{"formula": "Al4PtFe3", "sg": "No. 47", "xc": "DFT (r2SCAN)", "density of states at the Fermi level [per eV per atom]": 0.25}